First-principles data

Calculations on migration of the nitrogen interstitial in zinc-blende BAs (1- charge state) with HSE06 hybrid DFT yield an energy barrier for three-dimensional migration of 1.60 eV.
With HSE06 on a learned potential's paths, we obtain for migration of the copper interstitial in Cu4CdZnSn2S8 in P-42m, No. 111 (ion charge: 1, path: the easiest) an E_m of 0.21 eV.
With HSE06 hybrid DFT, we obtain for In migration by the interstitial mechanism in LaAlO3 in R-3c (rhombohedral, charge +3) (remark: The lowest form distorts the whole of the smaller supercell, so paths through it had only the larger one's lighter search) an energy barrier for three-dimensional migration of 1.29 eV.
With r2SCAN meta-GGA, we obtain for Ti migration by the vacancy mechanism in GaAs in F-43m (zinc-blende, on Ga's site, paired with a vacancy of Ga, charge -2) an energy barrier for three-dimensional migration of 1.85 eV and an energy at the top of the highest solute-atom jump of 0.77 eV.
With HSE06 hybrid DFT, we obtain for migration of the fluorine interstitial in hexagonal BN (1- charge state) (remark: this method missed its lab check) a migration energy barrier E_m within the (0 0 1) plane of 0.50 eV.
With RPA+ on HSE06's orbitals, we obtain for Br migration by the interstitial mechanism in Ge (diamond-cubic, charge +1) (remark: The program warned of gap_may_close; not checked against measurements) a migration barrier in all three dimensions of 1.69 eV.
With RPA+ on r2SCAN's orbitals, we obtain for migration of the hafnium interstitial in ordered zinc-blende SiGe (1+ charge state, unpaired electrons: 3) (remark: If the spin changes on the way, to 1 unpaired electrons, the barrier in r2SCAN could be as low as 1.88 eV; If the spin changes on the way, to 1 unpaired electrons, the barrier in HSE06 could be as low as 1.95 eV) a migration barrier in all three dimensions of 2.22 eV.
Calculations on migration of the gallium interstitial in orthorhombic YF3 (3+ charge state) with HSE06 hybrid DFT yield a migration barrier along [0 1 0] of 1.93 eV.
Calculations on migration of the chromium interstitial in bulk 2H-MoS2 (1+ charge state, unpaired electrons: 5) with r2SCAN meta-GGA yield a 2D migration barrier in the (0 0 1) plane of 0.71 eV.
Calculations on Mn migration by the interstitial mechanism in HfO2 in P21/c (monoclinic, charge +3, unpaired electrons: 4) with HSE06 hybrid DFT yield a 2D migration barrier in the (1 0 0) plane of 2.88 eV.
Calculations on migration of the germanium interstitial in zinc-blende InP (2+ charge state) with r2SCAN meta-GGA yield a migration barrier in all three dimensions of 1.29 eV.
With r2SCAN meta-GGA, we obtain for migration of the silver interstitial in rutile SnO2 (1+ charge state) a migration barrier along [0 0 1] of 0.12 eV and an upper bound for the barrier height of long-range 3-D migration of 1.60 eV.